Simulation summary

PtNi2Cu5 (space group I4/mmm); EAM (force field); unit-cell volume (Z = 2): 184.7 Å³
NbMo2Se2Te4 (space group P3m1); rev-vdW-DF2; unit-cell volume (9 atoms): 223.3 Å³
CuTiS2 (space group R-3m); MACE-MPA-0 (machine-learned potential); unit-cell volume (hexagonal axes, Z = 3): 217.1 Å³; volume per atom: 18.09 Å³
InTaO3 (space group Pm-3m); r2SCAN+rVV10; unit-cell volume: 65.25 Å³; number of atoms in the cell: 5
ScIn3GaN5 (space group Imm2); r2SCAN+D3(BJ)-ATM; unit-cell volume: 287.2 Å³; number of formula units Z: 2
LiPaGeS4 (space group Imma); r2SCAN; unit-cell volume (28 atoms): 678.2 Å³
struvite-type TlMgAsO4·6H2O; r2SCAN+rVV10; unit-cell volume (50 atoms): 479.0 Å³; volume per atom: 9.580 Å³
InGe (space group P4/mmm); AM05 (remark: doubtful: it relaxed to a cell whose proportions differ from the given one's by over 8%); unit-cell volume: 43.49 Å³; number of atoms in the cell: 2
NiFe (space group R-3m); MACE-MPA-0 (machine-learned potential); unit-cell volume (hexagonal axes, Z = 3): 68.58 Å³
HfTiSbSe6 (space group C2/m); r2SCAN+rVV10; unit-cell volume: 902.9 Å³; number of formula units Z: 4
La3ScO6 (space group Amm2); r2SCAN; unit-cell volume: 314.2 Å³; number of atoms in the cell: 20; volume per atom: 15.71 Å³
Zr3Hf2TiGe2Si (space group Amm2); r2SCAN; unit-cell volume (18 atoms): 343.6 Å³